Calculated properties

With SevenNet-0 (machine-learned potential), we obtain for hexagonal Y3IrAu2In3 (space group No. 189) a volume of the unit cell (Z = 1) of 206.8 Å³.
Calculations on orthorhombic MgCd3S2Te2 (space group No. 42) with PBEsol yield a cell volume V of 918.1 Å³ and a number of atoms in the cell of 32.
Calculations on alpha-CsSb with HSE06 yield a volume of the unit cell (Z = 8) of 779.4 Å³.
With r2SCAN+D4+SOC, we obtain for tetragonal Ga5NAs4 (space group No. 119) a conventional cell volume (20 atoms) of 395.5 Å³.
Calculations on trigonal Co2NBr (space group No. 156) with MACE-MPA-0 (machine-learned potential) yield a unit-cell volume of 54.50 Å³ and a number of atoms in the cell of 4.
With HSE06, we obtain for rhombohedral Mg2SnTa2O9 (space group No. 167) a cell volume (hexagonal axes, 84 atoms) of 953.4 Å³.
With r2SCAN, we obtain for orthorhombic CuAg3In (space group No. 62) a cell volume V (Z = 4) of 342.2 Å³.
Calculations on TaFeIrAl (space group F-43m) with HSE06 yield a cell volume of 226.8 Å³ and a number of atoms in the cell of 16.
Calculations on monoclinic HfMoS4 (space group No. 12) with PBE+D3(BJ) yield a unit cell volume of 225.7 Å³ and a number of atoms in the cell of 12.
With LDA, we obtain for hexagonal ZnSe (space group No. 180) a cell volume of 116.8 Å³ and a number of formula units Z of 3.
Calculations on YScAlN3 (space group Pm) with PBE yield a volume of the conventional unit cell of 141.3 Å³ and a number of formula units Z of 2.
With r2SCAN+SOC, we obtain for hexagonal Mo4ZnC2P (space group No. 187) a unit-cell volume (8 atoms) of 103.7 Å³.
With r2SCAN+rVV10, we obtain for hexagonal Mg3BN3 a unit cell volume (Z = 2) of 172.2 Å³.
Calculations on rock-salt TiC (space group No. 225) with PBE yield a unit-cell volume of 81.09 Å³ and a number of formula units Z of 4.
With r2SCAN, we obtain for Sc2PtSn (space group P21/m) a conventional cell volume of 166.4 Å³ and a number of formula units Z of 2.
Calculations on orthorhombic SrCuO2 with BEEF-vdW yield a unit-cell volume of 227.6 Å³, a number of formula units Z of 4 and a volume per atom of 14.22 Å³.
With PBEsol, we obtain for orthorhombic Hf3Zn (space group No. 25) a unit-cell volume (Z = 1) of 78.54 Å³.
Calculations on Na2CdSiSeTe3 (space group Cm) with HSE06 yield a cell volume V (Z = 2) of 503.0 Å³.
With r2SCAN+rVV10, we obtain for hexagonal MgCdZnSe3 (space group No. 186) a unit cell volume (Z = 2) of 307.1 Å³.
With MACE-MPA-0+D3(BJ) (machine-learned potential), we obtain for trigonal HgZnS2 (space group No. 156) a cell volume V of 90.06 Å³ and a number of formula units Z of 1.
Calculations on Ca5MgSe6 (space group P-62m) with HSE06 yield a conventional cell volume (Z = 1) of 369.8 Å³ and a volume per atom of 30.81 Å³.
Calculations on alpha-Ti with PET-OMAD-S (machine-learned potential) yield a conventional cell volume (2 atoms) of 33.44 Å³.
Calculations on monoclinic LuHfPd2 (space group No. 6) with HSE06 yield a unit cell volume of 78.96 Å³ and a number of formula units Z of 1.
With PBE, we obtain for hexagonal PtAl (space group No. 187) a unit-cell volume of 30.52 Å³ and a number of formula units Z of 1.